First-principles data

Q: What does hybrid DFT (HSE06) give for rhombohedral Mn$_{5}$Ba$_{6}$O$_{15}$ (R32, #155)?
A: The sizes of the largest moments within atomic spheres (Mn) is 4.20 μB.

Q: What does DFT (r2SCAN) give for cubic IrSbTe (P2$_{1}$3, #198)?
A: The largest shear thickness coupling k2 is 0.1 %, the largest clamped film e31f is 0.17 C/m² and the largest harvesting figure is 0.1 GPa.

Task: estimate the r²SCAN+rVV10 result for HfO$_{2}$(101) [P4$_{2}$/nmc] with a V$_{2}$O$_{5}$(001) [P2$_{1}$/m] overlayer.
Answer: work of separation 0.56 J/m², shortest distance across 2.26 Å and interface dipole -0.02 eV

Q: What does DFT (PBEsol) give for orthorhombic PZO (Imma, #74)?
A: The lowest optical phonon at the zone centre (negative if imaginary) is -57.18 cm⁻¹.

Q: What does r²SCAN+rVV10 give for amorphous Y$_{0.49}$Zr$_{0.3}$Hf$_{0.21}$O$_{1.755}$ (remark: a learned potential made the glass)?
A: The harmonic heat capacity (100 K) is 0.164 J/(g K), the harmonic heat capacity (150 K) is 0.250 J/(g K), the harmonic heat capacity (200 K) is 0.315 J/(g K), the harmonic heat capacity (250 K) is 0.361 J/(g K), the harmonic heat capacity (300 K) is 0.394 J/(g K) and the harmonic heat capacity (400 K) is 0.434 J/(g K).

Task: estimate the PBEsol+DMFT result for tetragonal InNiLa$_{2}$Mg (P4/mmm, #123).
Answer: largest lasting moment of a d shell in the paramagnet 0.030 μB, largest instantaneous moment of a d shell 0.948 μB and mass enhancement of the quasiparticles 1.018

Task: estimate the DFT (r2SCAN) result for P-doped type-B NiSi$_{2}$/Si(111) interface (P on Si site) (0.49×10¹⁴ atoms/cm²) (remark: an idealized interface; this method failed its lab check).
Answer: segregation energy (from the interior of Si) -0.45 eV, segregation energy (from the interior of NiSi2) -1.04 eV and shift of the electron barrier (doped less clean) -0.13 eV

Q: What does DFT (r2SCAN) give for TmCrB4 (Pbam, #55)?
A: The states at the Fermi level per eV per atom of its element (Tm 5d) is 0.066, the states at the Fermi level per eV per atom of its element (Cr 3d) is 0.087 and the states at the Fermi level per eV per atom of its element (B 2p) is 0.010.

Task: estimate the DFT (r2SCAN) result for Sc3Sb2Se (P-3m1).
Answer: bulk modulus 74 GPa

Q: What does HSE06 with spin-orbit coupling give for KGaSnSe4 (I222) (on the r2SCAN+rVV10 structure)?
A: The calculated least direct gap is 2.63 eV.
Experimentally, KGaSnSe4 (γ, cubic, Pa-3) has a band gap of 2.1 eV.

Task: estimate the PBEsol with the coupling to phonons result for tetragonal Ti$_{4}$ScN$_{5}$ (I4/mmm, #139).
Answer: Sommerfeld coefficient γ 14.81 mJ/(mol K²)

Q: What does r²SCAN+rVV10 with HSE06 band edges give for an InI(010) [Cmcm]/MgTe$_{2}$(110) [Pa$\bar{3}$] junction?
A: The valence offset (film less substrate) is 0.15 eV and the conduction offset (film less substrate) is -0.18 eV.

Task: estimate the DFT (r2SCAN) result for tetragonal In$_{2}$HfSc (P4/mmm, #123).
Answer: absorption of a small sphere in water (400 to 700 nm) 14 μm²/μm³ and absorption of a small sphere in water (700 to 1350 nm) 7.5 μm²/μm³

Q: What does r²SCAN with HSE06 band edges give for a Mn dopant on a Cu site (Mn$_{Cu}$) in monoclinic CuBSeS (Cc, #9)?
A: The zero phonon line (hole capture at charge 0) is 1.72 eV, the relaxation energy (hole capture at charge 0) is 0.10 eV, the emission peak if radiative (hole capture at charge 0) is 1.62 eV and the emission width at 300 K (hole capture at charge 0) is 0.17 eV.

Q: What does revTPSS give for orthorhombic cerium monosilicide (Pnma, #62)?
A: The formation energy is -0.70 eV per atom.

Task: estimate the DFT (r2SCAN) result for tetragonal TiLaAs (P4/nmm, #129).
Answer: resistivity times mean free path along worst axis 67.9 ×10⁻¹⁶ Ω m²

Task: estimate the DFT (r2SCAN) result for monoclinic Zn$_{3}$PdCa$_{3}$ (C2/m, #12).
Answer: resistivity times mean free path along worst axis 34.6 ×10⁻¹⁶ Ω m²

Q: What does hybrid DFT (HSE06) give for n-type conduction in rhombohedral SmKTe$_{2}$ (R$\bar{3}$m, #166)?
A: The Seebeck coefficient at 600 K (doping 1e+18 per cm³) is -616 μV/K, the Seebeck coefficient at 600 K (doping 1e+19 per cm³) is -418 μV/K, the Seebeck coefficient at 600 K (doping 1e+20 per cm³) is -227 μV/K and the Seebeck coefficient at 600 K (doping 1e+21 per cm³) is -81 μV/K.

Q: What does DFT (r2SCAN) give for an orthorhombic PdNiSi$_{2}$(110) slab (Pmc2$_{1}$, #26) (ISPIN = 1)?
A: The work function is 4.78 eV.

Q: What does hybrid DFT (HSE06) give for a Si dopant on a N site (Si$_{N}$) in rhombohedral yttrium carbodiimide (R$\bar{3}$c, #167) (remark: further charges may be stable)?
A: The transition level above valence band (+3/+1) is 2.05 eV, the transition level below conduction band (+3/+1) is 3.18 eV, the transition level above valence band (+1/0) is 2.55 eV, the transition level below conduction band (+1/0) is 2.67 eV, the transition level above valence band (0/-1) is 3.11 eV and the transition level below conduction band (0/-1) is 2.11 eV.

Q: What does DFT (r2SCAN) give for monoclinic Ru$_{2}$Tm$_{5}$ (C2/c, #15)?
A: The elastic constant (C11) is 107 GPa, the elastic constant (C12) is 45.5 GPa, the elastic constant (C13) is 53.6 GPa, the elastic constant (C22) is 96.8 GPa, the elastic constant (C23) is 61.3 GPa and the elastic constant (C33) is 108 GPa.

Task: estimate the the study of doping limits (r²SCAN, against HSE06's band edges) result for hexagonal InLuO$_{3}$ (P6$_{3}$cm, #185).
Answer: n-type doping limit below the conduction-band bottom -1.04 eV and p-type doping limit above the valence-band top 0.95 eV

Q: What does r²SCAN+rVV10 with HSE06 band edges give for a Se dopant on an As site (Se$_{As}$) in orthorhombic K$_{2}$GeAs$_{2}$ (Ibam, #72) (at the chemical potential limit most favorable to the defect)?
A: The formation energy with Fermi level at valence band top (charge +1) is 0.36 eV.

Q: What does r²SCAN+rVV10 give for CdTe(110) [F$\bar{4}$3m] with a Zr(10$\bar{1}$0) [P6$_{3}$/mmc] overlayer?
A: The shortest distance across is 2.76 Å and the interface dipole is -0.37 eV.